{"formula": "ordered Ga₀.₇₅Al₀.₂₅N", "sg": "I4̄2m", "case": "+1.2% biaxial strain in the (001) plane", "xc": "r²SCAN", "strain normal to the (001) plane [%]": -1.294}
{"formula": "NpSe₂Br₂", "sg": "C2/m", "xc": "r2SCAN+rVV10", "shear modulus [GPa]": 9.5, "Young's modulus [GPa]": 24.1, "Poisson ratio": 0.27, "density [g/cm³]": 6.00, "hydrostatic bulk modulus [GPa]": 16.1, "universal anisotropy index": 1.2}
{"formula": "K₂TaSbO₆", "sg": "Fm3̄m", "case": "temperature: 300", "xc": "HSE", "lattice thermal conductivity along c at 300 K by the Boltzmann equation in HSE06 [W/(m K)]": 18.68}
{"formula": "Sb₄BNAs₄", "sg": "I4̄", "xc": "MACE-MPA-0 (machine-learned potential)", "shear modulus (Hill average) [GPa]": 3.21, "Young's modulus (Hill average) [GPa]": 9.29, "elastic constant C11 [GPa]": 34.64, "elastic constant C12 [GPa]": 21.19, "elastic constant C13 [GPa]": 32.67, "elastic constant C33 [GPa]": 62.66}